Computed values

formula	space group	functional	result
PdRu₃Si₄	Amm2, #38	MACE-MPA-0 (machine-learned potential)	cell volume 216.0 Å³; number of formula units Z 2
Cl₂INa	P6₃/mmc, #194	r2SCAN	unit cell volume (Z = 2) 256.7 Å³; volume per atom 32.09 Å³
As₈HfZr₅	I4̄, #82	r2SCAN+SOC	cell volume V 542.4 Å³; number of formula units Z 2; volume per atom 19.37 Å³
In2Ga3AlAs6	Cm	optB88-vdW	unit cell volume (Z = 2) 621.0 Å³; volume per atom 25.88 Å³
lithium tetrathiophosphate	I4̄2m, #121	r2SCAN	unit-cell volume (Z = 2) 312.6 Å³; volume per atom 19.54 Å³
Se₃Sr	P4̄2₁m, #113	r2SCAN	volume of the conventional unit cell 210.7 Å³; number of formula units Z 2
rock-salt rubidium fluoride	Fm3̄m, #225	PBE+D3	conventional cell volume (8 atoms) 184.6 Å³; volume per atom 23.08 Å³
CaF₇NiY	P2₁/m, #11	r2SCAN+U	unit cell volume (40 atoms) 522.4 Å³